DFT results

When hexagonal BeO (10-10) covered by rhombohedral KTbS2 (10-14) is calculated with r²SCAN+rVV10 with HSE06 band edges (remark: 4f levels left out), the ΔE_v (film relative to the substrate) is 2.57 eV and the ΔE_c (film relative to the substrate) is -3.88 eV.